Compound  Symmetry  Functional  Unit cell volume (Z = 4) [Å³]
Ca₃In  Fm3̄m  PET-OMat-S (machine-learned potential)  524.6